DFT results

Sc2Zn3Ge3 [Pmmm] was studied in DFT-r2SCAN, where its wavelength of the reflectance dip equals 720 nm and its reflectivity at the dip wavelength equals 62 %.
Within DFT-r2SCAN, Ag4InAl2 [P3m1] is found to have a wavelength of the reflectance dip of 740 nm and a reflectivity at the dip wavelength of 72 %.